Computed values

Within r2SCAN+U+rVV10, Rb₃CdMn₂Cl₉ (No. 164) is found to have a magnetic moment per atom of 0.00 μ_B/atom. Within r²SCAN, Sr₄Ru₄O₁₁ (No. 6) is found to have a maximum ρλ over the transport axes of 38.6 ×10⁻¹⁶ Ω m² and a spin polarization of the current of -75 %. Ra₂MgP₂ (No. 36) was studied in r2SCAN+rVV10, where its electron effective mass m_e* along the c direction equals 0.19 m_0, its electron effective mass along [010] equals 0.23 m_0 and its electron effective mass along the a axis equals 0.29 m_0. A C_O center in Ag₂Mo₂O₇ (No. 2) (site 2i at 0.14 0.75 0.84) was studied in HSE06, where its (4+/1+) CTL above the VBM equals 1.45 eV, its (4+/1+) CTL below the CBM equals 1.63 eV, its (1-/2-) CTL above the VBM equals 2.05 eV and its (1-/2-) CTL below the CBM equals 1.04 eV. Sr₃(BO₃)As (No. 194) (at 300 K) was studied in r²SCAN, where its lattice thermal conductivity equals 2.8 W m-1 K-1, its lattice thermal conductivity κ_pure of isotopically pure material equals 2.9 W m-1 K-1, its phonon thermal conductivity for a grain size of 100 nm equals 2.2 W m-1 K-1, its phonon thermal diffusivity D_ph equals 1.7 mm²/s, its constant-volume heat capacity equals 1.66 MJ/(m³ K) and its heat-capacity-weighted anharmonic phonon linewidth as a percentage of frequency equals 2.0. Within r2SCAN+rVV10, Hg₂SnBr₂ (No. 166) is found to have an effective mass of electrons in the (001) plane of 0.32 m_0 and an electron effective mass m_e* along the c direction of 0.27 m_0. Within rMS-RPBEl, Li₂MgZnN₂ (No. 160) is found to have an electron band mass of 0.17 m_0. Within r²SCAN, Hf₂Pd₉Pt (No. 123) is found to have a bandgap calculated with spin–orbit coupling (SOC) of 0.00 eV. substitutional Ge on the Si site at the Sc₃Si₅(112̄0)/Si(001) interface (1.12×10¹⁴ per cm²) was studied in r²SCAN (remark: an idealized interface; this method failed its lab check), where its segregation energy relative to bulk silicon equals -0.22 eV, its segregation energy from bulk Sc₃Si₅ equals -0.16 eV, its impurity energy in bulk Sc₃Si₅ relative to bulk silicon equals -0.05 eV and its change in n-type Schottky barrier height (doped − undoped) equals 0.01 eV. Within strained cells' levels (r2SCAN, without spin-orbit coupling), PbBiTe₄ (No. 164) (temperature: 600, bands: hse06, carriers: holes, doping: 19) is found to have a deformation potential E_def of the valence band of 3.9 eV. Mg₃WO₆ (No. 148) (at 300 K) was studied in r²SCAN, where its lattice thermal conductivity equals 3.6 W m-1 K-1, its lattice thermal conductivity κ_pure of isotopically pure material equals 3.7 W m-1 K-1, its phonon thermal conductivity for a grain size of 100 nm equals 2.8 W m-1 K-1, its phonon thermal diffusivity D_ph equals 1.3 mm²/s, its constant-volume heat capacity equals 2.83 MJ/(m³ K) and its heat-capacity-weighted anharmonic phonon linewidth as a percentage of frequency equals 3.8. Fe4P5O13 (P-1) was studied in mBEEF (remark: not the ground state), where its magnetic moment per atom equals 0.86 μ_B/atom. Within r²SCAN, Sr₅YZn₆ (No. 65) is found to have a volume-normalized absorption cross section of a small nanosphere in water (400–700 nm) of 29 μm²/μm³ and a volume-normalized absorption cross section of a small nanosphere in water (700–1350 nm) of 7.8 μm²/μm³. ordered AlSb₀.₅As₀.₅ (No. 115) was studied in r2SCAN+rVV10, where its E_form equals -0.39 eV atom⁻¹. Within r2SCAN+rVV10, the 2D heterostructure CdBr₂/SnS is found to have a binding energy per unit area of 12.1 meV Å⁻², an interlayer distance of 3.51 Å and an interfacial dipole shift of -0.0949 eV. Zr₅Ge₃ (No. 193) was studied in r²SCAN, where its number of 4d electrons per zirconium atom in filled states equals 3.1, its occupied Zr 4d band center relative to the Fermi level equals -1.92 eV, its number of 4s electrons per germanium atom in filled states equals 1.3, its occupied Ge 4s band center relative to the Fermi level equals -8.98 eV, its number of 4p electrons per germanium atom in filled states equals 3.1 and its occupied Ge 4p band center relative to the Fermi level equals -2.87 eV. TaNb5Mo6 (Immm) was studied in r²SCAN, where its E_form equals -0.14 eV atom⁻¹. Within r²SCAN, Bi₂HgNpO₈ (No. 65) is found to have a position of the reflectivity dip of 620 nm and a reflectance at the dip minimum of 17 %. Within r²SCAN, the (001) surface of TbMnSi (P4/nmm) (ending in Tb over Si) is found to have a direction-averaged surface stress (tensile positive) of 1.3 N/m. Within r2SCAN+rVV10, SnVS3 (Pnma) is found to have an average second-order on-site IFC of Sn atoms of 87 N/m, an average second-order on-site IFC of V atoms of 121 N/m and an average second-order on-site IFC of S atoms of 115 N/m. Within r2SCAN+U+rVV10, γ-FeO(OH) (No. 36) is found to have a F_vib including zero-point energy at 50 K of 128 meV per atom, a F_vib including zero-point energy at 100 K of 127 meV per atom, a F_vib including zero-point energy at 200 K of 122 meV per atom, a F_vib including zero-point energy at 298 K of 111 meV per atom, a F_vib including zero-point energy at 600 K of 47 meV per atom and a F_vib including zero-point energy at 1000 K of -85 meV per atom. non-crystalline Hf–Si–O–N (24.3 at.% Hf, 11.4 at.% Si, 50.2 at.% O and 14.1 at.% N) was studied in r2SCAN+rVV10 (remark: a learned potential made the glass), where its clamped-ion relative permittivity equals 4.24 and its total static dielectric constant equals 15.5. In₃Te₂Se (No. 139) was studied in r2SCAN+rVV10, where its 1D u_rms(In) at 298 K equals 0.128 Å, its 1D u_rms(Te) at 298 K equals 0.107 Å and its 1D u_rms(Se) at 298 K equals 0.127 Å. Within r²SCAN, AgZn₂AlS₄ (No. 121) is found to have a u_rms of Ag along c at 298 K of 0.147 Å, an rms vibrational amplitude of silver in a direction perpendicular to c at 298 K of 0.142 Å, a u_rms of Zn along c at 298 K of 0.112 Å, an rms vibrational amplitude of zinc in a direction perpendicular to c at 298 K of 0.108 Å, a u_rms of Al along c at 298 K of 0.089 Å and an rms vibrational amplitude of aluminum in a direction perpendicular to c at 298 K of 0.094 Å. Within r2SCAN+rVV10, CsLi₃Np₂S₆ (No. 12) is found to have a cell volume per atom of 25.6 Å3/atom. Pd4AgGa (Cmmm) was studied in MACE-MPA-0 (machine-learned potential), where its K_0 equals 143 GPa. YPtF₇ (No. 14) was studied in r²SCAN, where its m* of holes at 11° from the normal to (100) equals 5.2 m_0, its hole effective mass along [010] equals 10 m_0 and its hole effective mass at 11 degrees from the crystallographic c direction equals 14 m_0. Sr₂Ag₂ZrS₅ (No. 12) was studied in an optimally tuned hybrid (PBE-based), where its tuned percentage of short-range HF exchange equals 33.2 % and its WF spread Ω for the orbital used to tune the hybrid equals 2.30 Å². Ta₂Mn₃Al (No. 65) was studied in r²SCAN (remark: doubtful: the run may have ended in a false, metastable or unconverged electronic or spin state), where its ρ equals 10.55 g/cc, its mean nearest-neighbour (NN) spacing equals 2.637 Å, its length of lattice vector a equals 4.295 Å, its b-axis lattice constant equals 12.95 Å, its lattice parameter c equals 3.133 Å and its ⟨d⟩ from the Ta site to its 8 NNs equals 2.661 Å. CS₂ (No. 64) was studied in HSE06+D3, where its calculated E_g (direct) equals 4.252 eV. rock-salt GaTe (Fm-3m) (-0.5% uniaxial strain along [110]) was studied in LAK, where its electronic density of states near the Fermi level (within about 0.2 eV) equals 0.418 states/eV per atom, its mean magnitude of the group velocity on the Fermi surface equals 10.89 10⁵ m/s, its E(ε) − E(0) equals 0.084 meV per atom and its σ_uniaxial (tensile > 0) equals -0.377 GPa. Within r²SCAN, PrMgSn (I4/mmm) is found to have an unscreened Drude plasma frequency ħω_p of 2.85 eV, an unscreened plasma energy (minimum over polarisation directions) of 2.05 eV, an energy of the lowest plasmon mode of 12.89 eV, an absorptance averaged over the solar spectrum in the opaque limit of 52 %, a luminous transmittance of a 10 nm thick film of 30 % and a hyperbolic bandwidth of 0.00 eV.